{"formula": "rubidium lead cadmium telluride Rb2PbCd2Te4", "sg": "C2/m, monoclinic", "case": "constrained to the Rb2PbCd2Se4 lattice", "xc": "HSE", "lowest q = 0 optical phonon frequency ν_opt (minus sign if imaginary) [cm⁻¹]": 39.20}
{"formula": "Sc-Pd-Zn compound Sc3Pd3Zn2", "sg": "P63/mcm, hexagonal", "xc": "r²SCAN", "real part of the dielectric function at 633 nm": -8.3, "imaginary part of the dielectric constant at a wavelength of 633 nm": 12}
{"formula": "Pd-Au-Sn compound PdAu2Sn2", "sg": "C2/c, monoclinic", "case": "(001) face, 6.6 Å slab", "xc": "r²SCAN", "surface energy γ [J m-2]": 0.63}
{"formula": "FeSr2SbO6", "sg": "Fm-3m, cubic", "xc": "HSE", "calculated minimum direct band gap [eV]": 3.46, "calculated energy gap including spin-orbit interaction [eV]": 3.45}